First-principles data

compound & symmetry & functional & near-Fermi-level density of states (DOS, window half-width ≈ 0.4 eV) [states/eV per atom] \\
\hline
Hf$_{2}$Nb$_{4}$CN$_{5}$ & P3m1, trigonal & vdW-DF & 0.322 \\